Calculated properties

| Crystal | Space group | Case | Functional | Remark | Thermopower S with 1e+18 carriers/cm³ at 300 K [uV/K] | Thermopower S with 1e+19 carriers/cm³ at 300 K [uV/K] | Thermopower S with 1e+20 carriers/cm³ at 300 K [uV/K] | Thermopower S with 1e+21 carriers/cm³ at 300 K [uV/K] |
|---|---|---|---|---|---|---|---|---|
| triclinic BaTi$_{6}$O$_{13}$ | #2 | p-type conduction | r2SCAN with spin–orbit coupling | - | 648 | 451 | 258 | 101 |
| monoclinic Ba$_{2}$Ca(PO$_{4}$)$_{2}$ | #12 | p-type conduction | HSE06 with spin–orbit coupling | The holes are so heavy that they may hop rather than move in bands, which the calculation assumes | 739 | 541 | 344 | 160 |